PET-MAD-S 1.6 (machine-learned potential) predicts that TiTaSi (space group P4/nmm, No. 129) has a conventional cell volume (6 atoms) of 93.11 Å³ and a volume per atom of 15.52 Å³.
PBEsol predicts that CaPbC2O6 (space group R-3) has a conventional cell volume (hexagonal axes, Z = 3) of 399.0 Å³.
HSE12s predicts that ZrAgInAl (space group Pmmm) has a conventional cell volume (Z = 1) of 77.40 Å³.
PET-OMat-S (machine-learned potential) gives Ge2Sn2S3Te (space group Pmmm) a conventional cell volume of 196.0 Å³ and a number of atoms in the cell of 8.
r2SCAN+rVV10 predicts that GaAl3O6 (space group R-3) has a conventional cell volume (hexagonal axes) of 524.4 Å³, a number of formula units Z of 6 and a volume per atom of 8.740 Å³.
r2SCANh gives MgVO2 (space group C2/m, No. 12) a conventional cell volume (Z = 12) of 459.4 Å³.
LDA predicts that Cs4Mg2Pb2As3P (space group Fmm2, No. 42) has a conventional cell volume of 1539 Å³, a number of atoms in the cell of 48 and a volume per atom of 32.07 Å³.
r2SCAN gives ZrCo2SiC (space group Cmcm, No. 63) a conventional cell volume (20 atoms) of 240.4 Å³.
PET-OMat-S (machine-learned potential) predicts that D022 Ni3Nb has a conventional cell volume of 99.13 Å³ and a number of formula units Z of 2.
r2SCAN gives SrZrP2O8 (space group P-3m1, No. 164) a conventional cell volume (12 atoms) of 168.3 Å³.
MS1 gives La3CAs (space group Pm-3m, No. 221) a conventional cell volume of 132.0 Å³ and a number of formula units Z of 1.
r2SCAN+rVV10+SOC predicts that chromium ditelluride (CrTe2) (space group P6_3/mmc, No. 194) (remark: not the ground state; doubtful) has a conventional cell volume of 148.0 Å³ and a number of atoms in the cell of 6.